Computed values

At the PBEsol+DMFT at 600 K with a fixed double counting, paramagnetic level, Ba4O7Ti2 [C2/m] (double counting: fixed, kelvin: 600) shows a paramagnetic DMFT band gap of 0.0 eV, a ratio of the DMFT effective mass to the band mass of 1.9, a Sommerfeld constant per formula unit calculated within DMFT of 34.3 mJ/(mol K²), a maximum persistent local magnetic moment along one axis in the paramagnetic state (DMFT) of 0.5 μ_B and a maximum DMFT instantaneous local moment √⟨m_z²⟩ of 1.34 μ_B.